Computed values

crystal  space group  method  result
hexagonal sodium nickel oxide  P6₃/mmc, #194  DFT (PBEsol)  unit cell volume (8 atoms) 93.04 Å³
trigonal Sr₂ZnAs₂  P3m1, #156  vdW-DF-cx  unit cell volume (Z = 1) 143.6 Å³; volume per atom 28.72 Å³
hcp Sc  P63/mmc  DFT (r2SCAN)  unit cell volume (2 atoms) 49.92 Å³
monoclinic BaW₂O₆  C2/m, #12  r²SCAN+U  unit cell volume (18 atoms) 281.9 Å³
hexagonal Ti₄C₂GeZn  P6̄m2, #187  DFT (r2SCAN)  unit cell volume 108.0 Å³; number of atoms in the cell 8
tetragonal CsBaCl₃  P4/mbm, #127  r²SCAN+rVV10  unit cell volume (10 atoms) 390.8 Å³
monoclinic Cd₄Zn₂SeS₃Te₂  C2, #5  DFT (PBEsol)  unit cell volume 625.4 Å³; number of formula units Z 2
LuCr2Co2B  Cmm2  DFT (PBE)  unit cell volume 298.3 Å³; number of atoms in the cell 24